Computed values

PBEsol on HSE06 bands+SOC run on GaBNP [P3m1] finished: μh (⊥ c, 300 K) = 269.0 cm2/V·s, μh along c at 300 K = 79.01 cm2/V·s, mean μp within the strained plane at T = 300 K = 269.0 cm2/V·s, hole drift mobility perpendicular to the plane of strain (T = 300 K) = 79.01 cm2/V·s